Simulation summary

r2SCAN+U predicts that BaTi$_{10}$O$_{20}$ (P$\bar{1}$) has a m$_{e}$* (DOS) of 4.4 m_e, an effective density of states in the conduction band at 300 K of 2.3e+20 cm⁻³, an energy of the next same-spin conduction band above the lowest conduction band of 0.00 eV, a separation between the spin-up and spin-down conduction band minima of 0.04 eV, a hole mass of 22 m_e and a m$_{h}$* (DOS) of 6.8 m_e.

r2SCAN+DMFT at 600 K with a fixed double counting, paramagnetic gives LiV$_{2}$Co$_{2}$Pd$_{7}$ (P4/mmm) (double counting: fixed, bands: r2scan, kelvin: 600) a band gap of the paramagnetic state from DMFT of 0.0 eV and a maximum single-axis long-lived local moment of the paramagnetic phase from DMFT of 0.59 Bohr magnetons.

r2SCAN with HSE06 band edges predicts that tellurium-site fluorine ($\mathrm{F_{Te}}$) in La$_{2}$Ag$_{2}$O$_{2}$TeSe (P4mm) (remark: further charges may be stable) has a (1−/1+) thermodynamic transition level above the valence band edge of 0.79 eV and a (1−/1+) thermodynamic transition level below the conduction band edge of 1.26 eV.

r2SCAN with HSE06 band edges gives tellurium-site antimony ($\mathrm{Sb_{Te}}$) in BaTe$_{4}$O$_{9}$ (C2/c) (crystallographic site 8f, atomic coordinates (0.2, 0.02, 0.45)) (remark: further charges may be stable) a (1−/1+) thermodynamic transition level above the valence band edge of 1.48 eV and a (1−/1+) thermodynamic transition level below the conduction band edge of 2.82 eV.

PET-OMAD-S (machine-learned potential) predicts that Au2AgCu (Cmmm) has a lowest zone-centre optic mode frequency (negative when imaginary) of 44.41 cm^-1.

r2SCAN predicts that Na$_{2}$Ta$_{2}$SeS$_{3}$ (P3m1) has a Bader volume averaged over Na sites of 8.8 Å³, a Bader volume averaged over Ta sites of 14.1 Å³, a Bader volume averaged over Se sites of 26.8 Å³ and a Bader volume averaged over S sites of 24.5 Å³.

r2SCAN+rVV10 predicts that Cs$_{2}$BaNp$_{2}$S$_{7}$ (I4/mmm) has a m$_{e}$* (DOS) of 11 m_e, an effective density of states in the conduction band at 300 K of 9.1e+20 cm⁻³, an energy of the next same-spin conduction band above the lowest conduction band of 0.00 eV, a hole mass of 4.2 m_e, a m$_{h}$* (DOS) of 4.9 m_e and an effective density of states in the valence band at 300 K of 2.7e+20 cm⁻³.

r2SCAN shifted to the HSE06 gap predicts that Ba3YRhO6 (R-3c) has a photon energy at which the direct absorption coefficient reaches 1 μm⁻¹ of 3.93 eV, a calculated absorption onset energy minus bandgap of 0.07 eV, a photon energy at which the direct absorption coefficient reaches 10 μm⁻¹ of 4.15 eV, a direct optical absorption coefficient α at λ = 589 nm of 0.00 per μm and a maximum theoretical PV efficiency for a 0.5-micrometer-thick absorber (direct absorption only) of 0.1 %.

r2SCAN gives Sr$_{4}$Ru$_{2}$O$_{9}$ (P321) a bulk modulus B of 95 GPa.

r2SCAN predicts that NbMoNi$_{6}$ (Pmm2) has a phonon energy at which the cumulative resistivity at 77 K reaches 50% of its total of 20 meV.

r2SCAN+D4 gives TlGaSTe (P3m1) (+1% biaxial strain in the (0001) plane) a density of electronic states g(E) within roughly 0.2 eV on either side of the Fermi level of 0.076 states/eV per atom.

r2SCAN predicts that TiTaNiPt (P4mm) has an Im ε$_{inter}$ at ħω = 0.5 eV of 51, an Im ε$_{inter}$ at ħω = 0.75 eV of 58, an Im ε$_{inter}$ at ħω = 1 eV of 44, an Im ε$_{inter}$ at ħω = 1.25 eV of 27, an Im ε$_{inter}$ at ħω = 1.5 eV of 25 and an Im ε$_{inter}$ at ħω = 2 eV of 25.

r2SCAN+rVV10 gives BaRhPb (C2/m) a cell volume per atom of 28.4 Å³ per atom.

r2SCAN gives LiFeCr$_{4}$S$_{8}$ (P$\bar{1}$) an elastic shear modulus of 46 GPa and a Young's modulus of 113 GPa.

r2SCAN predicts that Dy$_{4}$PdGa$_{12}$ (Im$\bar{3}$m) has a Drude plasma energy ħΩ_p of 3.59 eV, a root mean square (RMS) electron velocity on the Fermi surface of 6.61 ×10⁵ m/s and a product of resistivity and mean free path of 27.1 ×10⁻¹⁶ Ω m².

r2SCAN+rVV10 gives CsGdMnSe$_{3}$ (Cmcm) (600 K) a κ-weighted median phonon group velocity for transport along the least conductive direction of 1.1 km/s and a median lifetime of phonons carrying heat along the worst-conducting direction of 7.9 ps.